Calculated properties

Q: What does Stillinger-Weber (force field) give for Cd2Hg2Se3Te (space group P3m1)?
A: The unit-cell volume is 234.9 Å³, the number of formula units Z is 1 and the volume per atom is 29.37 Å³.

Q: What does r2SCAN meta-GGA give for Ta11V4 (space group P4_2/mnm)?
A: The unit-cell volume is 511.5 Å³ and the number of atoms in the cell is 30.